DFT results

CsFe12LaO20 in F23, no. 196 by r2SCAN+U, by a search for non-collinear orders → net magnetisation with non-collinear spins allowed 0.00 μB per formula unit